Computed values

Q: What does DFT (r2SCAN) give for tetragonal Pd2Ni2GeSi (space group No. 99)?
A: The E above hull is 0.0 meV/atom, the cohesive energy E_c is 4.88 eV per atom, the DOS at E_F is 0.14 per eV per atom, the bare electronic specific heat coefficient γ is 2.04 mJ/(mol K²) and the ρ is 9.15 g/cm³.

Task: estimate the DFT (r2SCAN) result for Ni2TaIn (space group P4/mmm).
Answer: E above hull 85 meV/atom, cohesive energy E_c 5.10 eV per atom, DOS at E_F 0.44 per eV per atom, bare electronic specific heat coefficient γ 4.12 mJ/(mol K²), ρ 11.45 g/cm³ and spin-orbit-corrected formation energy per atom -0.189 eV per atom

Q: What does r2SCAN+rVV10 give for orthorhombic BaSr3Ir intermetallic (space group No. 63)?
A: The E above hull is 26 meV/atom, the cohesive energy E_c is 3.27 eV per atom, the DOS at E_F is 0.62 per eV per atom, the bare electronic specific heat coefficient γ is 7.35 mJ/(mol K²), the ρ is 4.31 g/cm³ and the spin-orbit-corrected formation energy per atom is -0.109 eV per atom.

Q: What does DFT (r2SCAN) give for rhombohedral Ba3Pt8Au intermetallic (space group No. 160)?
A: The E above hull is 69 meV/atom, the cohesive energy E_c is 5.23 eV per atom, the DOS at E_F is 0.67 per eV per atom, the bare electronic specific heat coefficient γ is 19.1 mJ/(mol K²), the ρ is 14.83 g/cm³ and the spin-orbit-corrected formation energy per atom is -0.602 eV per atom.